Calculated properties

compound, symmetry, theory, result
K₄AuI₃, No. 65, r2SCAN+rVV10, mean Bader basin volume (K) 22.7 Å³; mean Bader basin volume (Au) 55.3 Å³; mean Bader basin volume (I) 61.4 Å³
Y₂Sc₂Sn₂C, No. 139, r2SCAN, mean Bader basin volume (Y) 17.5 Å³; mean Bader basin volume (Sc) 11.2 Å³; mean Bader basin volume (Sn) 43.2 Å³; mean Bader basin volume (C) 17.5 Å³
C₄HCl₂NO₂, No. 14, r2SCAN+rVV10, mean Bader basin volume (C) 7.1 Å³; mean Bader basin volume (H) 2.3 Å³; mean Bader basin volume (O) 18.3 Å³; mean Bader basin volume (N) 14.5 Å³; mean Bader basin volume (Cl) 28.5 Å³
Ir5B4, P63/mmc, r2SCAN, mean Bader basin volume (Ir) 15.3 Å³; mean Bader basin volume (B) 5.9 Å³
CaPdF6, R-3m, r2SCAN, mean Bader basin volume (Ca) 12.5 Å³; mean Bader basin volume (Pd) 10.4 Å³; mean Bader basin volume (F) 12.4 Å³
C₁₂H₁₂N₂O₃, No. 2, r2SCAN+rVV10, mean Bader basin volume (C) 9.6 Å³; mean Bader basin volume (H) 5.8 Å³; mean Bader basin volume (O) 16.6 Å³; mean Bader basin volume (N) 10.3 Å³
MnRhAs₂, No. 26, r2SCAN, mean Bader basin volume (Mn) 11.0 Å³; mean Bader basin volume (Rh) 15.8 Å³; mean Bader basin volume (As) 18.4 Å³
HfO₂, No. 18, r2SCAN, mean Bader basin volume (Hf) 9.7 Å³; mean Bader basin volume (O) 11.4 Å³
KZn2(BO3)Br2, R32, r2SCAN, mean Bader basin volume (K) 22.7 Å³; mean Bader basin volume (Zn) 11.7 Å³; mean Bader basin volume (B) 1.7 Å³; mean Bader basin volume (O) 16.8 Å³; mean Bader basin volume (Br) 45.8 Å³
Ti₂Ru₃Ga, No. 164, r2SCAN, mean Bader basin volume (Ti) 8.9 Å³; mean Bader basin volume (Ru) 18.2 Å³; mean Bader basin volume (Ga) 12.0 Å³
BaSrSi, P4/nmm, r2SCAN, mean Bader basin volume (Ba) 35.1 Å³; mean Bader basin volume (Sr) 22.3 Å³; mean Bader basin volume (Si) 54.4 Å³
C₇H₆ClN₅, No. 14, r2SCAN+rVV10, mean Bader basin volume (C) 10.1 Å³; mean Bader basin volume (H) 5.2 Å³; mean Bader basin volume (N) 13.9 Å³; mean Bader basin volume (Cl) 29.8 Å³
CsCeBr₄, No. 63, r2SCAN+U, mean Bader basin volume (Cs) 40.9 Å³; mean Bader basin volume (Ce) 21.2 Å³; mean Bader basin volume (Br) 44.2 Å³
(O₂)Zn₂F₅, No. 65, r2SCAN, mean Bader basin volume (Zn) 8.3 Å³; mean Bader basin volume (O) 10.4 Å³; mean Bader basin volume (F) 13.1 Å³
Mg2Pd3Sn, Cmmm, r2SCAN, mean Bader basin volume (Mg) 5.6 Å³; mean Bader basin volume (Pd) 23.2 Å³; mean Bader basin volume (Sn) 18.1 Å³
NbO2, P21/c, r2SCAN, mean Bader basin volume (O) 13.0 Å³
CrN, Pmmn, r2SCAN, mean Bader basin volume (Cr) 9.4 Å³; mean Bader basin volume (N) 13.0 Å³
Ce₃UO₈, No. 166, r2SCAN+U, mean Bader basin volume (Ce) 15.5 Å³; mean Bader basin volume (U) 14.6 Å³; mean Bader basin volume (O) 12.7 Å³
LaMn₂C₃, No. 63, r2SCAN, mean Bader basin volume (La) 21.2 Å³; mean Bader basin volume (Mn) 10.0 Å³; mean Bader basin volume (C) 12.4 Å³
NiCu₄Au₃, No. 139, r2SCAN, mean Bader basin volume (Ni) 11.8 Å³; mean Bader basin volume (Cu) 11.1 Å³; mean Bader basin volume (Au) 17.7 Å³
C₁₃H₁₄BClN₄O₄, No. 2, r2SCAN+rVV10, mean Bader basin volume (C) 8.9 Å³; mean Bader basin volume (H) 5.4 Å³; mean Bader basin volume (B) 2.0 Å³; mean Bader basin volume (O) 17.8 Å³; mean Bader basin volume (N) 12.9 Å³; mean Bader basin volume (Cl) 30.5 Å³
MgO, No. 186, r2SCAN, mean Bader basin volume (Mg) 5.1 Å³; mean Bader basin volume (O) 18.7 Å³
cubic perovskite TlMnCl3, Pm-3m, r2SCAN+U+rVV10, mean Bader basin volume (Tl) 30.9 Å³; mean Bader basin volume (Mn) 10.7 Å³; mean Bader basin volume (Cl) 27.5 Å³
AgSe₂O₅, No. 60, r2SCAN, mean Bader basin volume (Ag) 15.9 Å³; mean Bader basin volume (Se) 15.1 Å³; mean Bader basin volume (O) 15.2 Å³